DFT results

formula, symmetry, functional, result
Zr5Fe3, P4/mmm, r2SCAN, 4d orbital population per Zr atom (occupied states) 3.2; band center ε_4d − E_F of occupied Zr states -1.79 eV; 3d orbital population per Fe atom (occupied states) 6.9; band center ε_3d − E_F of occupied Fe states -1.77 eV
ordered In0.5Ga0.5Sn, P4/mmm, r2SCAN, 4p orbital population per Ga atom (occupied states) 1.7; band center ε_4p − E_F of occupied Ga states -3.75 eV; 5s orbital population per Sn atom (occupied states) 1.6; band center ε_5s − E_F of occupied Sn states -6.44 eV; 5p orbital population per Sn atom (occupied states) 2.2; band center ε_5p − E_F of occupied Sn states -3.33 eV